Sc3Ag2 in I4/mmm | r2SCAN | unit cell volume (Z = 2) 209.6 Å³
CsRb2Au3Bi2 in R-3m | r2SCAN | unit cell volume (hexagonal axes) 853.0 Å³ | number of formula units Z 3
NaAgO in R3m | MACE-MPA-0 (machine-learned potential) | unit cell volume (hexagonal axes) 578.4 Å³ | number of atoms in the cell 36
GaAsO4 in Cmmm | MACE-MPA-0 (machine-learned potential) | unit cell volume (12 atoms) 120.4 Å³
LiCl3·2H2O in P1 | r2SCAN+rVV10 | unit cell volume 150.6 Å³ | number of formula units Z 1
Mg3SeTe2 in Immm | PBEsol | unit cell volume 286.8 Å³ | number of formula units Z 2
AuNi2 in I4/mmm | PBE | unit cell volume 79.12 Å³ | number of formula units Z 2
ZrNi4P2 in P4_2/mnm | r2SCAN | unit cell volume 168.6 Å³ | number of atoms in the cell 14